{"compound": "geikielite (magnesium titanate)", "method": "GGA-PBEsol", "unit cell volume (hexagonal axes) [Å³]": 306.0, "number of formula units Z": 6}
{"compound": "FeSn2", "space_group": "I4/mcm", "method": "HSE", "remark": "not the ground state", "unit cell volume (12 atoms) [Å³]": 242.8}
{"compound": "STO", "space_group": "#99", "method": "GGA-PBE", "unit cell volume [Å³]": 61.88, "number of formula units Z": 1, "volume per atom [Å³]": 12.38}
{"compound": "SmMn4Al8", "space_group": "I4/mmm", "method": "r²SCAN", "unit cell volume (26 atoms) [Å³]": 407.9}
{"compound": "mercury nickel oxide HgNi₃O₄", "space_group": "#194", "method": "r2SCAN+U", "unit cell volume (Z = 2) [Å³]": 173.6}
{"compound": "cubic BaSnO3", "space_group": "Pm-3m", "method": "GGA-PBEsol", "unit cell volume (5 atoms) [Å³]": 70.57}
{"compound": "gadolinium gallium fluoride GdGaF₆", "space_group": "#148", "method": "r²SCAN", "unit cell volume (hexagonal axes) [Å³]": 363.6, "number of formula units Z": 3}
{"compound": "barium strontium tantalum oxide Ba₃SrTa₂O₉", "space_group": "#164", "method": "GGA-PBE", "unit cell volume [Å³]": 240.6, "number of formula units Z": 1}
{"compound": "Li₄Ni₂OF₇", "space_group": "#8", "method": "r2SCAN+U", "unit cell volume [Å³]": 284.5, "number of atoms in the cell": 28, "volume per atom [Å³]": 10.16}
{"compound": "Sr3InNiO6", "space_group": "R-3c", "method": "PBE+U", "unit cell volume (hexagonal axes) [Å³]": 928.0, "number of formula units Z": 6}
{"compound": "Cu2AuAsS4", "space_group": "I-42m", "method": "r2SCAN+rVV10", "unit cell volume (16 atoms) [Å³]": 304.6}
{"compound": "Hf3TaO", "space_group": "Pm-3m", "method": "HISS+SOC", "unit cell volume (Z = 1) [Å³]": 87.23}
{"compound": "potassium manganese oxide KMnO₂", "space_group": "#63", "method": "r2SCAN+rVV10", "unit cell volume (Z = 4) [Å³]": 261.6}
{"compound": "Sn₃GeO₈", "space_group": "#47", "method": "PET-MAD-S 1.6 (machine-learned potential)", "unit cell volume [Å³]": 137.1, "number of formula units Z": 1}
{"compound": "lithium mercury oxide Li₂HgO₂", "space_group": "#70", "method": "r²SCAN", "unit cell volume [Å³]": 460.8, "number of formula units Z": 8}
{"compound": "ScTi5Te2", "space_group": "P-4m2", "method": "GGA-PBE", "unit cell volume (Z = 1) [Å³]": 146.7, "volume per atom [Å³]": 18.34}
{"compound": "palladium diselenide", "space_group": "#61", "method": "LDA", "unit cell volume (Z = 4) [Å³]": 230.1}
{"compound": "CoNiSi4", "space_group": "C2/m", "method": "PET-OMat-S (machine-learned potential)", "unit cell volume [Å³]": 310.7, "number of atoms in the cell": 24, "volume per atom [Å³]": 12.94}
{"compound": "CdAlSbSe", "space_group": "#160", "method": "r²SCAN", "unit cell volume (hexagonal axes) [Å³]": 348.6, "number of atoms in the cell": 12}
{"compound": "Th5AsSe4", "space_group": "Immm", "method": "GGA-PBEsol", "unit cell volume (20 atoms) [Å³]": 510.0, "volume per atom [Å³]": 25.50}
{"compound": "Co₂HfPt₂ intermetallic", "space_group": "#139", "method": "GGA-PBE", "unit cell volume [Å³]": 157.9, "number of formula units Z": 2, "volume per atom [Å³]": 15.79}
{"compound": "sodium yttrium copper sulfide NaY₂CuS₄", "space_group": "#63", "method": "PET-OMAD-S (machine-learned potential)", "unit cell volume [Å³]": 669.3, "number of atoms in the cell": 32}
{"compound": "Td-tantalum iridium telluride", "method": "r2SCAN+rVV10", "unit cell volume [Å³]": 641.5, "number of formula units Z": 4}
{"compound": "TiMo intermetallic", "space_group": "#65", "method": "GGA-PBEsol", "unit cell volume (4 atoms) [Å³]": 61.53}
{"compound": "Y2CuZnAs2O2", "space_group": "P-4m2", "method": "LDA", "unit cell volume [Å³]": 126.8, "number of formula units Z": 1}
{"compound": "theta-CuAl2", "space_group": "I4/mcm", "method": "SCAN", "unit cell volume (12 atoms) [Å³]": 170.9}
{"compound": "Sn", "space_group": "Pm-3m", "method": "PET-OMAD-S (machine-learned potential)", "unit cell volume [Å³]": 27.83, "number of atoms in the cell": 1}
{"compound": "ordered Ca₂NCl₀.₅I₀.₅", "space_group": "#166", "method": "r2SCANh+SOC", "unit cell volume (hexagonal axes, 24 atoms) [Å³]": 499.1}
{"compound": "Hf₂Ir₂Zn intermetallic", "space_group": "#127", "method": "GGA-PBEsol", "unit cell volume (Z = 2) [Å³]": 176.1}
{"compound": "rubidium chloride RbCl₃", "space_group": "#123", "method": "r2SCAN+rVV10", "unit cell volume [Å³]": 157.1, "number of formula units Z": 1}
{"compound": "CsBrF₂", "space_group": "#166", "method": "MACE-MPA-0 (machine-learned potential)", "unit cell volume (hexagonal axes, 12 atoms) [Å³]": 300.9}
{"compound": "Pd₆SnPb intermetallic", "space_group": "#225", "method": "PET-OMAD-S (machine-learned potential)", "unit cell volume [Å³]": 514.1, "number of formula units Z": 4}